Simulation summary

YTi [Pbcm]; r2SCAN (remark: The state that began with all its spins parallel has lost its moments, and lies 41 meV per spin above this order in r2SCAN, which is far less than parallel spins do in the model. So its spins don't follow the model, and none of these values can be relied on); Curie–Weiss temperature -382 K; magnon bandwidth 511 meV; maximum magnon velocity v_max 180 km/s; minimum magnon velocity v_min 84 km/s
C20H20MnN6O10 [P-1]; r2SCAN+rVV10; Curie–Weiss temperature 0.29 K
Ag2F6GaPd [P-1]; r2SCAN; Curie–Weiss temperature -0.20 K
Cl6CrCsZn [P312]; r2SCAN+U+rVV10; Curie–Weiss temperature -1.8 K
Cu3V2F12·12H2O [P-1]; r2SCAN+U; Curie–Weiss temperature -3.5 K
Y2Mg [P4/mmm]; r2SCAN; Curie–Weiss temperature 49 K
Rb2GdP2S7 [C2]; r2SCAN+rVV10; Curie–Weiss temperature -0.43 K
NbPt [Pmma]; r2SCAN; Curie–Weiss temperature 88 K
Y2MnO4(AsO4) [I-4m2]; r2SCAN+U; Curie–Weiss temperature -3.9 K
BaFO4Ru [P-1]; r2SCAN; Curie–Weiss temperature -9.7 K
CFeNa2O7P [P2_1/m]; r2SCAN+U; Curie–Weiss temperature -39 K
F9Mn2Tl3V [P-3m1]; r2SCAN+U; Curie–Weiss temperature -42 K
KO24P7V4 [P-1]; r2SCAN+U; Curie–Weiss temperature 4.4 K
Rb2Ni3F8 [C2/m]; r2SCAN+U; Curie–Weiss temperature 3.9 K
O16P4SbV3 [Pm]; r2SCAN+U; Curie–Weiss temperature 25 K
InO6RuSr2 [Fm-3m]; r2SCAN; Curie–Weiss temperature -208 K
RhMoO4 [I41md]; r2SCAN+U; Curie–Weiss temperature 8.6 K
F6K2NaV [R-3m]; r2SCAN+U; Curie–Weiss temperature -0.037 K
Fe2LiO10P3 [P2_1/m]; r2SCAN+U; Curie–Weiss temperature -2.5 K
BaMnO6Te [P312]; r2SCAN+U; Curie–Weiss temperature -5.8 K
Gd5Mo2O12 [P1]; r2SCAN; Curie–Weiss temperature -15 K
Cu4KO12P3 [P-1]; r2SCAN+U; Curie–Weiss temperature -21 K
Fe3(PO4)2·8H2O [C2/m]; r2SCAN+U+rVV10; Curie–Weiss temperature -16 K
Ag2CuRhO4 [P2/m]; r2SCAN; Curie–Weiss temperature 188 K
Rb2KCu2Cl7 [I4/mmm]; r2SCAN; Curie–Weiss temperature -109 K
La5Zn4Sn [P4/mmm]; r2SCAN; Curie–Weiss temperature 6.5 K
Cl12MnV5 [C2/m]; r2SCAN+U+rVV10; Curie–Weiss temperature -141 K
Ca2NiO8Ta2 [C2/c]; r2SCAN+U; Curie–Weiss temperature 8.0 K
CsFeMo2O8 [P-3m1]; r2SCAN+U; Curie–Weiss temperature -2.6 K
As2FeO6Sr2 [C2/m]; r2SCAN+U; Curie–Weiss temperature 2.8 K
CaF5Mo [C2/c]; r2SCAN+U; Curie–Weiss temperature -0.084 K
F6K2Re [P-3m1]; r2SCAN; Curie–Weiss temperature -9.6 K